{"formula": "V2RhIr9", "sg": "P4/mmm, tetragonal", "xc": "r²SCAN", "energy above the convex hull [meV/atom]": 25, "cohesive energy [eV atom⁻¹]": 6.93, "density of states at the Fermi level [per eV per atom]": 0.79, "unrenormalised electronic heat capacity coefficient [mJ/(mol K²)]": 22.2, "density ρ [g/cm^3]": 19.24, "formation energy per atom including spin-orbit coupling [eV atom⁻¹]": -0.356}
{"formula": "Sc2PdPt3Si4", "sg": "P-4m2, tetragonal", "xc": "r²SCAN", "energy above the convex hull [meV/atom]": 23, "cohesive energy [eV atom⁻¹]": 5.78, "density of states at the Fermi level [per eV per atom]": 0.48, "unrenormalised electronic heat capacity coefficient [mJ/(mol K²)]": 11.4, "density ρ [g/cm^3]": 9.14, "formation energy per atom including spin-orbit coupling [eV atom⁻¹]": -0.985}
{"formula": "La6Co2Zn", "sg": "Immm, orthorhombic", "xc": "r²SCAN", "energy above the convex hull [meV/atom]": 38, "cohesive energy [eV atom⁻¹]": 3.92, "density of states at the Fermi level [per eV per atom]": 0.86, "unrenormalised electronic heat capacity coefficient [mJ/(mol K²)]": 18.18, "density ρ [g/cm^3]": 6.65}
{"formula": "cubic perovskite barium germanate (BaGeO3)", "sg": "Pm-3m, cubic", "measured": "BaGeO3 (hexagonal): density = 4.73 g/cm³", "xc": "r²SCAN", "energy above the convex hull [meV/atom]": 196, "cohesive energy [eV atom⁻¹]": 5.19, "density of states at the Fermi level [per eV per atom]": 0.007, "unrenormalised electronic heat capacity coefficient [mJ/(mol K²)]": 0.085, "density ρ [g/cm^3]": 7.13}
{"formula": "Co2NiAl9", "sg": "Immm, orthorhombic", "xc": "r²SCAN", "energy above the convex hull [meV/atom]": 16, "cohesive energy [eV atom⁻¹]": 4.24, "density of states at the Fermi level [per eV per atom]": 0.29, "unrenormalised electronic heat capacity coefficient [mJ/(mol K²)]": 8.2, "density ρ [g/cm^3]": 4.07}
{"formula": "KOsF6 (potassium hexafluoroosmate(V))", "sg": "R-3, rhombohedral", "xc": "r²SCAN", "Cv(50 K) [J/(mol K)]": 53.6, "Cv(100 K) [J/(mol K)]": 97.6, "Cv(200 K) [J/(mol K)]": 142.4, "Cv(298 K) [J/(mol K)]": 164.8, "Cv(600 K) [J/(mol K)]": 188.8, "Cv(1000 K) [J/(mol K)]": 195.2}
{"formula": "BaNi2HfO6", "sg": "C2/m, monoclinic", "xc": "PET-OMat, harmonic, on a structure that the potential relaxed and DFT didn't", "MLIP ratio of the top to the bottom of the first phonon gap (1 if gapless)": 1, "MLIP zero-point energy E_ZPE [meV/atom]": 55.1, "vibrational entropy at 298 K from a machine-learning potential [J/(mol K)]": 228}
{"formula": "Co2Al3", "sg": "R-3m, rhombohedral", "xc": "PBEsol+DMFT", "Sommerfeld coefficient γ [mJ/(mol K²)]": 17.980}
{"formula": "WPd12Ga3", "sg": "P4/mmm, tetragonal", "xc": "r²SCAN", "energy above the convex hull [meV/atom]": 40, "cohesive energy [eV atom⁻¹]": 4.47, "density of states at the Fermi level [per eV per atom]": 0.48, "unrenormalised electronic heat capacity coefficient [mJ/(mol K²)]": 18.2, "density ρ [g/cm^3]": 11.76, "formation energy per atom including spin-orbit coupling [eV atom⁻¹]": -0.364}
{"formula": "Cd4TeSe3", "sg": "P-43m, cubic", "xc": "r2SCAN+rVV10", "vibrational entropy S_vib at T = 50 K [J/(mol K)]": 73.6, "vibrational entropy S_vib at T = 100 K [J/(mol K)]": 159.2, "vibrational entropy S_vib at T = 200 K [J/(mol K)]": 278.4, "vibrational entropy S_vib at T = 298 K [J/(mol K)]": 354.4, "vibrational entropy S_vib at T = 600 K [J/(mol K)]": 491.2, "vibrational entropy S_vib at T = 1000 K [J/(mol K)]": 592.8}
{"formula": "CoSeBr", "sg": "Pmmn, orthorhombic", "case": "2D form, 1L", "xc": "PBEsol+DMFT", "Sommerfeld coefficient γ [mJ/(mol K²)]": 3.429}
{"formula": "C15 titanium diberyllide (TiBe2)", "measured": "Sommerfeld coefficient = 56.31 mJ/(mol K²) (zero field, at 0 K, low-temperature heat capacity), density = 3.23 g/cm³", "xc": "r²SCAN", "energy above the convex hull [meV/atom]": 0.0, "cohesive energy [eV atom⁻¹]": 4.34, "density of states at the Fermi level [per eV per atom]": 0.34, "unrenormalised electronic heat capacity coefficient [mJ/(mol K²)]": 2.43, "density ρ [g/cm^3]": 3.29}
{"formula": "Nb11Ru", "sg": "Immm, orthorhombic", "xc": "r²SCAN", "energy above the convex hull [meV/atom]": 6, "cohesive energy [eV atom⁻¹]": 6.51, "density of states at the Fermi level [per eV per atom]": 1.05, "unrenormalised electronic heat capacity coefficient [mJ/(mol K²)]": 29.8, "density ρ [g/cm^3]": 8.86}
{"formula": "Hf2TiPt", "sg": "P4/mmm, tetragonal", "xc": "r²SCAN", "energy above the convex hull [meV/atom]": 78, "cohesive energy [eV atom⁻¹]": 6.36, "density of states at the Fermi level [per eV per atom]": 0.57, "unrenormalised electronic heat capacity coefficient [mJ/(mol K²)]": 5.40, "density ρ [g/cm^3]": 13.2, "formation energy per atom including spin-orbit coupling [eV atom⁻¹]": -0.590}
{"formula": "Mg6Cu16Si7-type Hf6Ni16Ge7", "xc": "r²SCAN", "vibrational entropy S_vib at T = 50 K [J/(mol K)]": 64, "vibrational entropy S_vib at T = 100 K [J/(mol K)]": 267, "vibrational entropy S_vib at T = 200 K [J/(mol K)]": 638, "vibrational entropy S_vib at T = 298 K [J/(mol K)]": 899, "vibrational entropy S_vib at T = 600 K [J/(mol K)]": 1386, "vibrational entropy S_vib at T = 1000 K [J/(mol K)]": 1752}
{"formula": "Zr6InSb2", "sg": "P-62m", "xc": "r²SCAN", "energy above the convex hull [meV/atom]": 30, "cohesive energy [eV atom⁻¹]": 5.22, "density of states at the Fermi level [per eV per atom]": 0.32, "unrenormalised electronic heat capacity coefficient [mJ/(mol K²)]": 6.75, "density ρ [g/cm^3]": 7.28, "formation energy per atom including spin-orbit coupling [eV atom⁻¹]": -0.593}
{"formula": "Co2In2Cu", "sg": "R3m, rhombohedral", "case": "same cell size and shape as Co2Ag2Cu", "xc": "PBEsol+DMFT", "Sommerfeld coefficient γ [mJ/(mol K²)]": 34.845}
{"formula": "Dy2Ru3Ge5", "sg": "Ibam", "xc": "r²SCAN", "energy above the convex hull [meV/atom]": 0.0, "density of states at the Fermi level [per eV per atom]": 0.14, "unrenormalised electronic heat capacity coefficient [mJ/(mol K²)]": 3.4, "density ρ [g/cm^3]": 9.44}
{"formula": "IrCo4Ag", "sg": "P3m1, trigonal", "xc": "PBEsol+DMFT", "Sommerfeld coefficient γ [mJ/(mol K²)]": 86.94}
{"formula": "Sc8As3P3S", "sg": "R-3m, rhombohedral", "xc": "r²SCAN", "energy above the convex hull [meV/atom]": 50, "cohesive energy [eV atom⁻¹]": 5.19, "density of states at the Fermi level [per eV per atom]": 0.34, "unrenormalised electronic heat capacity coefficient [mJ/(mol K²)]": 12.0, "density ρ [g/cm^3]": 3.88}
{"formula": "Sr3HfTi2Pt6", "sg": "Cmmm", "xc": "PBEsol+DMFT", "Sommerfeld coefficient γ [mJ/(mol K²)]": 18.91}
{"formula": "Y12InGa6", "sg": "Im-3, cubic", "xc": "r²SCAN", "energy above the convex hull [meV/atom]": 107, "cohesive energy [eV atom⁻¹]": 4.13, "density of states at the Fermi level [per eV per atom]": 0.67, "unrenormalised electronic heat capacity coefficient [mJ/(mol K²)]": 29.8, "density ρ [g/cm^3]": 5.14}
{"formula": "La3Hg2", "sg": "I4/mmm, tetragonal", "xc": "r²SCAN", "energy above the convex hull [meV/atom]": 18, "cohesive energy [eV atom⁻¹]": 3.02, "density of states at the Fermi level [per eV per atom]": 0.88, "unrenormalised electronic heat capacity coefficient [mJ/(mol K²)]": 10.35, "density ρ [g/cm^3]": 8.64, "formation energy per atom including spin-orbit coupling [eV atom⁻¹]": -0.523}
{"formula": "K2Pd2NpSe4", "sg": "C2/m, monoclinic", "xc": "r2SCAN+rVV10", "energy above the convex hull [meV/atom]": 66, "cohesive energy [eV atom⁻¹]": 4.07, "density of states at the Fermi level [per eV per atom]": 0.57, "unrenormalised electronic heat capacity coefficient [mJ/(mol K²)]": 12.06, "density ρ [g/cm^3]": 6.17, "formation energy per atom including spin-orbit coupling [eV atom⁻¹]": -1.123}
{"formula": "MgY2HfO6", "sg": "R-3, rhombohedral", "xc": "GGA-PBEsol", "wavenumber of the lowest-lying optical phonon at the Brillouin zone centre (negative if imaginary) [cm^-1]": 123.8, "average electronic part of the relative permittivity": 4.217, "direction-averaged CLTE at 300 K [10⁻⁶/K]": 0.001, "mean Gruneisen parameter ⟨γ⟩ (300 K)": 0.000, "heat capacity Cp at 300 K [J/(mol K)]": 196.1, "entropy (298.15 K) [J/(mol K)]": 199.2}
{"formula": "Ca2Au2Zn", "sg": "Immm, orthorhombic", "xc": "r²SCAN", "energy above the convex hull [meV/atom]": 47, "cohesive energy [eV atom⁻¹]": 3.19, "density of states at the Fermi level [per eV per atom]": 0.40, "unrenormalised electronic heat capacity coefficient [mJ/(mol K²)]": 4.75, "density ρ [g/cm^3]": 7.82, "formation energy per atom including spin-orbit coupling [eV atom⁻¹]": -0.700}
{"formula": "Pd2InS3", "sg": "P-3m1, trigonal", "xc": "r²SCAN", "energy above the convex hull [meV/atom]": 125, "cohesive energy [eV atom⁻¹]": 3.70, "density of states at the Fermi level [per eV per atom]": 0.39, "unrenormalised electronic heat capacity coefficient [mJ/(mol K²)]": 5.52, "density ρ [g/cm^3]": 6.16}
{"formula": "NbAl6", "sg": "C2/m", "case": "+1.6% uniaxial strain along [001], other dimensions held", "xc": "PBEsol+DMFT", "Sommerfeld coefficient γ [mJ/(mol K²)]": 8.246}
{"formula": "Co2NiZn", "sg": "P4mm, tetragonal", "xc": "r²SCAN", "energy above the convex hull [meV/atom]": 88, "cohesive energy [eV atom⁻¹]": 3.93, "density of states at the Fermi level [per eV per atom]": 0.62, "unrenormalised electronic heat capacity coefficient [mJ/(mol K²)]": 5.80, "density ρ [g/cm^3]": 8.91}
{"formula": "Y3RhGe3", "sg": "C2/m", "xc": "r²SCAN", "energy above the convex hull [meV/atom]": 2, "cohesive energy [eV atom⁻¹]": 5.22, "density of states at the Fermi level [per eV per atom]": 0.45, "unrenormalised electronic heat capacity coefficient [mJ/(mol K²)]": 7.42, "density ρ [g/cm^3]": 6.57}
{"formula": "Zr2Rh5Ir", "sg": "Pbam, orthorhombic", "xc": "r²SCAN", "energy above the convex hull [meV/atom]": 0.0, "cohesive energy [eV atom⁻¹]": 6.47, "density of states at the Fermi level [per eV per atom]": 0.78, "unrenormalised electronic heat capacity coefficient [mJ/(mol K²)]": 14.64, "density ρ [g/cm^3]": 12.12, "formation energy per atom including spin-orbit coupling [eV atom⁻¹]": -0.750}
{"formula": "AuSbAs2", "sg": "R3m", "xc": "r²SCAN", "energy above the convex hull [meV/atom]": 126, "cohesive energy [eV atom⁻¹]": 2.84, "density of states at the Fermi level [per eV per atom]": 0.40, "unrenormalised electronic heat capacity coefficient [mJ/(mol K²)]": 3.80, "density ρ [g/cm^3]": 9.04, "formation energy per atom including spin-orbit coupling [eV atom⁻¹]": 0.086}